Calculated properties

When FeNi2Y [R-3m] is calculated with r²SCAN, the Y-4d N(EF) per eV per Y atom is 0.44, the Fe-3d N(EF) per eV per Fe atom is 0.44 and the Ni-3d N(EF) per eV per Ni atom is 0.29.

We ran r²SCAN on SrAu3Al3 [Pmmn] and found that its Sr-4d N(EF) per eV per Sr atom is 0.33, its Au-5d N(EF) per eV per Au atom is 0.067 and its Al-3p N(EF) per eV per Al atom is 0.31.

When Ca2RuIrSi2 [P-4m2] is calculated with r²SCAN, the Ca-3d N(EF) per eV per Ca atom is 0.49, the Ru-4d N(EF) per eV per Ru atom is 0.43, the Ir-5d N(EF) per eV per Ir atom is 0.24 and the Si-3p N(EF) per eV per Si atom is 0.28.

We ran r²SCAN on BaCrPdAs2 [I-4m2] and found that its Ba-5d N(EF) per eV per Ba atom is 0.25, its Cr-3d N(EF) per eV per Cr atom is 1.06, its Pd-4d N(EF) per eV per Pd atom is 0.58, its As-4s N(EF) per eV per As atom is 0.011 and its As-4p N(EF) per eV per As atom is 0.46.

We ran r²SCAN on Au5Zn [C2/m] and found that its Au-5d N(EF) per eV per Au atom is 0.085 and its Zn-3d N(EF) per eV per Zn atom is 0.005.

We ran r2SCAN+rVV10 on AuBiTe [P3m1] and found that its Bi-6s N(EF) per eV per Bi atom is 0.026, its Bi-6p N(EF) per eV per Bi atom is 0.47, its Au-5d N(EF) per eV per Au atom is 0.091, its Te-5s N(EF) per eV per Te atom is 0.026 and its Te-5p N(EF) per eV per Te atom is 0.32.

When HfTi2Zn9 [R-3m] is calculated with r²SCAN, the Hf-5d N(EF) per eV per Hf atom is 1.14, the Ti-3d N(EF) per eV per Ti atom is 0.96 and the Zn-3d N(EF) per eV per Zn atom is 0.010.

We ran r²SCAN on ZrMo5 [C2/m] and found that its Zr-4d N(EF) per eV per Zr atom is 0.34 and its Mo-4d N(EF) per eV per Mo atom is 0.42.

We ran r2SCAN+rVV10 on Br4GeI3 [Amm2] and found that its Ge-4s N(EF) per eV per Ge atom is 0.001, its Ge-4p N(EF) per eV per Ge atom is 0.00, its I-5p N(EF) per eV per I atom is 0.16 and its Br-4p N(EF) per eV per Br atom is 0.001.

We ran r²SCAN on AlCuGaNb [Pmmm] and found that its Nb-4d N(EF) per eV per Nb atom is 0.55, its Cu-3d N(EF) per eV per Cu atom is 0.068, its Ga-4s N(EF) per eV per Ga atom is 0.005, its Ga-4p N(EF) per eV per Ga atom is 0.10 and its Al-3p N(EF) per eV per Al atom is 0.077.

When Pd2RuSc3 [P4/mmm] is calculated with r²SCAN, the Sc-3d N(EF) per eV per Sc atom is 0.50, the Ru-4d N(EF) per eV per Ru atom is 0.32 and the Pd-4d N(EF) per eV per Pd atom is 0.23.

We ran r2SCAN+rVV10 on IrNb3S8 [C2/m] and found that its Ir-5d N(EF) per eV per Ir atom is 0.15, its Nb-4d N(EF) per eV per Nb atom is 0.56 and its S-3p N(EF) per eV per S atom is 0.15.

When Au3Pd2Ti2 [C2/m] is calculated with r²SCAN, the Ti-3d N(EF) per eV per Ti atom is 1.31, the Pd-4d N(EF) per eV per Pd atom is 0.15 and the Au-5d N(EF) per eV per Au atom is 0.091.

When Ag5Pt6 [C2/m] is calculated with r²SCAN, the Pt-5d N(EF) per eV per Pt atom is 0.93 and the Ag-4d N(EF) per eV per Ag atom is 0.074.

We ran r²SCAN on Co5Ga4Nb [P4/mmm] and found that its Nb-4d N(EF) per eV per Nb atom is 0.52, its Co-3d N(EF) per eV per Co atom is 0.39, its Ga-4s N(EF) per eV per Ga atom is 0.010 and its Ga-4p N(EF) per eV per Ga atom is 0.11.

When BiC2InTi4 [P-6m2] is calculated with r²SCAN, the Ti-3d N(EF) per eV per Ti atom is 0.62, the In-5s N(EF) per eV per In atom is 0.022, the In-5p N(EF) per eV per In atom is 0.10, the C-2p N(EF) per eV per C atom is 0.032, the Bi-6s N(EF) per eV per Bi atom is 0.024 and the Bi-6p N(EF) per eV per Bi atom is 0.31.